Formula & Space group & Theory & Result \\
\hline
PaHg₃Se₂F₆ & C2/m, #12 & r2SCAN+rVV10 & formation energy relative to the convex hull 35 meV atom⁻¹; E_coh per atom 3.96 eV per atom; ρ 7.92 g cm⁻³; heat of formation with spin-orbit effects included -2.311 eV per atom \\
Te2I2Br2 & P1 & r2SCAN+rVV10 shifted to the HSE06 gap & direct absorption onset at α = 10 μm⁻¹ 2.05 eV; limiting efficiency of a 0.5-micrometre-thick solar cell based on the direct absorption spectrum 22.6 % \\